Simulation summary

With r2SCAN meta-GGA, we obtain for NiSi₃P₄ (space group I4̄2m) a calculated density of 3.20 g/cm3, a formation energy with respect to competing phases of -14 meV per atom and an atomization energy per atom of 4.32 eV/atom.
With r2SCAN+rVV10, we obtain for Ba₂Sb (space group I4/mmm) a calculated density of 5.15 g/cm3, a formation energy with respect to competing phases of 22 meV per atom, an atomization energy per atom of 3.52 eV/atom and a D(E_F) of 0.45 per eV per atom. As measured, Ba2Sb (I4/mmm) has a density of 5.23 g/cm³ (La2Sb type, X-ray diffraction).
Calculations on Cu₂ZrP₂ (space group P3̄m1) with r2SCAN meta-GGA yield a calculated density of 6.05 g/cm3, a formation energy with respect to competing phases of -78 meV per atom, an atomization energy per atom of 4.83 eV/atom and a D(E_F) of 0.12 per eV per atom.
With r2SCAN meta-GGA, we obtain for Pb₂CdRh₂ (space group P4/mbm) a calculated density of 12.31 g/cm3, an atomization energy per atom of 3.58 eV/atom and a D(E_F) of 0.53 per eV per atom.